Crystal & Case & Theory & Remark & Vertical trap level above the valence band edge for q = +1 → 0 [eV] & E$_{CBM}$ − ε$_{vert}$(+1→0) [eV] & Vertical trap level above the valence band edge for q = 0 → -1 [eV] & E$_{CBM}$ − ε$_{vert}$(0→-1) [eV] \\
\hline
amorphous O$_{0.6}$Al$_{0.4}$ & substitutional tantalum impurity at the aluminum site (Ta$_{Al}$), mean of the individual site values & HSE06 & this method missed its lab check; a learned potential made the glass; often inside a band & 5.62 & -0.16 & 6.08 & -0.62 \\